ordered CdGe0.5Si0.5As2 (I-4) by r²SCAN+rVV10 and r²SCAN => α_e 0.067, polaronic binding energy of a conduction electron 1.8 meV, electron polaron mass 0.055 m_0, hole Fröhlich coupling constant 0.130, h⁺ polaron binding energy 3.5 meV, averaged LO-phonon energy E_LO 27 meV
K3PtH5 (P4/mbm) by r2SCAN => α_e 5.18, polaronic binding energy of a conduction electron 186 meV, hole Fröhlich coupling constant 6.49, averaged LO-phonon energy E_LO 33 meV
α-beryllium iodide (Ibam) by r²SCAN+rVV10 and r²SCAN => α_e 0.834, polaronic binding energy of a conduction electron 48 meV, electron polaron mass 0.99 m_0, averaged LO-phonon energy E_LO 56 meV
Ag2MgGeTe4 (I-42m) by r²SCAN+rVV10 and r²SCAN => α_e 0.112, polaronic binding energy of a conduction electron 2.6 meV, electron polaron mass 0.084 m_0, hole Fröhlich coupling constant 0.251, h⁺ polaron binding energy 5.9 meV, polaron-renormalised hole mass 0.47 m_0
MgZnTeSe (R3m) by r²SCAN+rVV10 and r²SCAN => α_e 0.424, polaronic binding energy of a conduction electron 14 meV, electron polaron mass 0.17 m_0, hole Fröhlich coupling constant 0.850, h⁺ polaron binding energy 29 meV, polaron-renormalised hole mass 0.71 m_0
coesite (silicon dioxide) by r2SCAN => α_e 1.61, polaronic binding energy of a conduction electron 169 meV, electron polaron mass 0.65 m_0, hole Fröhlich coupling constant 4.56, h⁺ polaron binding energy 503 meV, averaged LO-phonon energy E_LO 103 meV
ordered K0.5Na0.5C (Pnma) by r2SCAN => α_e 5.26, polaronic binding energy of a conduction electron 221 meV, hole Fröhlich coupling constant 6.96, averaged LO-phonon energy E_LO 39 meV
AgBiSnS4 (Imma) by r²SCAN+rVV10 and r²SCAN => α_e 0.798, polaronic binding energy of a conduction electron 24 meV, electron polaron mass 0.35 m_0, hole Fröhlich coupling constant 2.00, h⁺ polaron binding energy 60 meV, polaron-renormalised hole mass 2.0 m_0